First-principles data

Within r2SCAN, Be2GeON2 in C2 is found to have a density of 4.42 g/cm³, an energy above competing phases of 49 meV/atom and a cohesive energy of 5.44 eV/atom. La2Ga2Te in R-3m was studied in r2SCAN+rVV10, where its density equals 6.51 g/cm³, its energy above competing phases equals -52 meV/atom, its cohesive energy equals 4.68 eV/atom and its states at Fermi level equals 0.23 per eV per atom. Within r2SCAN, Y4Rh3Pt9 in I4/mmm is found to have a density of 14.85 g/cm³, an energy above competing phases of 25 meV/atom, a cohesive energy of 6.17 eV/atom and a states at Fermi level of 0.88 per eV per atom. Within r2SCAN+rVV10, amorphous B2O3–ZrO2–Y2O3 (40.8 mol% B2O3, 40 mol% ZrO2, 19.2 mol% Y2O3) (remark: a learned potential made the glass) is found to have a density of 4.103 g/cm³, a Young's modulus of 92.529 GPa, a mean coordination of the cations of 4.982, a mean bond length of 1.968 Å and a formation energy of -3.196 eV/atom. Within r2SCAN, Ti10Mo6N15 in Im-3m is found to have a density of 6.88 g/cm³, an energy above competing phases of 37 meV/atom, a cohesive energy of 6.31 eV/atom and a states at Fermi level of 0.44 per eV per atom. MoPd3 in I4/mmm was studied in PBEsol, where its density equals 11.88 g/cm³, its mean distance to the nearest neighbour equals 2.707 Å, its lattice constant a equals 3.829 Å, its lattice constant c equals 7.918 Å and its mean distance from the Pd site to its 12 nearest neighbours equals 2.738 Å. Pb2SnO6 in C2/c was studied in r2SCAN, where its density equals 8.87 g/cm³, its energy above competing phases equals 129 meV/atom and its cohesive energy equals 4.02 eV/atom. ZnNi9O10 in P-1 was studied in r2SCAN+U, where its density equals 6.80 g/cm³ and its energy above competing phases equals 13 meV/atom. Within r2SCAN, Mg3TeO6 in R3 is found to have a density of 4.68 g/cm³, an energy above competing phases of 11 meV/atom and a cohesive energy of 4.78 eV/atom. As measured, Mg3TeO6 (rhombohedral Mg3TeO6 type, R-3) has a density of 4.47 g/cm³ (X-ray density). Within r2SCAN, CoNiGe in P6_3/mmc is found to have a density of 9.15 g/cm³, an energy above competing phases of 109 meV/atom, a cohesive energy of 4.49 eV/atom and a states at Fermi level of 0.60 per eV per atom. amorphous Si94Zr6 oxynitride with 91% N was studied in r2SCAN+rVV10 (remark: a learned potential made the glass), where its density equals 3.265 g/cm³, its Young's modulus equals 242.807 GPa, its mean coordination of the cations equals 4.129, its mean bond length equals 1.777 Å and its formation energy equals -1.263 eV/atom. Within r2SCAN, Ag2LiGaF6 in Fm-3m is found to have a density of 5.845 g/cm³, a mean distance to the nearest neighbour of 2.065 Å, a lattice constant a of 7.730 Å and a mean distance from the Ag site to its 12 nearest neighbours of 2.733 Å. PdSe2O5 in C2/c was studied in r2SCAN+rVV10, where its density equals 4.98 g/cm³, its energy above competing phases equals -9 meV/atom and its cohesive energy equals 3.74 eV/atom. amorphous Ge23As28Se32S17 (at.%) was studied in r2SCAN+rVV10 (remark: a learned potential made the glass), where its density equals 4.01 g/cm³. Within r2SCAN+rVV10, amorphous Al2O3–GeO2 (57.5 mol% Al2O3, 42.5 mol% GeO2) (remark: a learned potential made the glass) is found to have a density of 3.67 g/cm³. amorphous SnO2–GeO2–Ga2O3 (81 mol% SnO2, 16.4 mol% GeO2, 2.6 mol% Ga2O3) was studied in r2SCAN+rVV10 (remark: a learned potential made the glass), where its density equals 6.178 g/cm³, its Young's modulus equals 113.150 GPa, its mean coordination of the cations equals 5.615, its mean bond length equals 2.028 Å and its formation energy equals -1.721 eV/atom.